{"formula": "Pt3Pd/a-SiO2", "xc": "r²SCAN with HSE06 band edges", "remark": "a learned potential made the glass; doubtful", "p-type Schottky barrier height [eV]": 4.20}
{"formula": "crystalline NbW/a-Al2O3, with 2 interfacial O atoms per nm²", "xc": "r²SCAN with HSE06 band edges", "remark": "a learned potential made the glass; doubtful", "p-type Schottky barrier height [eV]": 4.025}